Computed values

* RbNa2PuBr6 in R3: HSE06 calculated smallest direct band-gap energy Eg,dir 3.56 eV
* C₁₅H₁₂Ag₂N₄O₆S in P1̄: r2SCAN+rVV10 calculated smallest direct band-gap energy Eg,dir 2.35 eV
* zinc selenite in Pbca: HSE06 calculated smallest direct band-gap energy Eg,dir 5.79 eV, calculated energy gap including spin-orbit interaction 5.78 eV
* KFeAlF6 in C2/c: HSE06 calculated smallest direct band-gap energy Eg,dir 4.32 eV
* wakefieldite (yttrium orthovanadate): r2SCAN0 calculated smallest direct band-gap energy Eg,dir 5.69 eV [experiment: band gap 3.8 eV]
* Ba2TeSe in Pmmn: HSE06 calculated smallest direct band-gap energy Eg,dir 2.41 eV, calculated energy gap including spin-orbit interaction 2.15 eV, calculated minimum direct band gap with spin-orbit coupling 2.17 eV
* Cl6 Hg1 In2 Na2 in C2/m: r2SCAN+rVV10 calculated smallest direct band-gap energy Eg,dir 2.67 eV, calculated energy gap including spin-orbit interaction 2.67 eV
* In14 Mg1 O24 Tc1 in P1: HSE06 calculated smallest direct band-gap energy Eg,dir 2.18 eV
* C8H8Ag2CoN6O11 in P-1: HSE06 calculated smallest direct band-gap energy Eg,dir 3.48 eV
* C₂₈H₃₂O₄S₂ in P1̄: HSE06 calculated smallest direct band-gap energy Eg,dir 1.90 eV, calculated energy gap including spin-orbit interaction 1.83 eV
* BaBe5P4 in I-4: HSE06 calculated smallest direct band-gap energy Eg,dir 1.39 eV
* Na1 Rb3 Se8 U3 in C2/m: HSE06 calculated smallest direct band-gap energy Eg,dir 2.39 eV
* AcH2At in P-3m1: r2SCAN+rVV10 calculated smallest direct band-gap energy Eg,dir 3.30 eV, calculated energy gap including spin-orbit interaction 2.04 eV, calculated minimum direct band gap with spin-orbit coupling 2.66 eV
* Ag1 Au2 Nb1 Te4 in P4̄2m: HSE06 calculated smallest direct band-gap energy Eg,dir 1.76 eV, calculated energy gap including spin-orbit interaction 1.38 eV
* Au1 H1 Rb1 in Cmmm: HSE06 calculated smallest direct band-gap energy Eg,dir 1.55 eV, calculated energy gap including spin-orbit interaction 0.90 eV, calculated minimum direct band gap with spin-orbit coupling 1.62 eV
* O8 Ti1 Zr3 in Ia3̄: HSE06 calculated smallest direct band-gap energy Eg,dir 4.53 eV, calculated energy gap including spin-orbit interaction 4.46 eV, theoretical density 5.74 g cm⁻³, decomposition energy (negative if stable) 112 meV atom⁻¹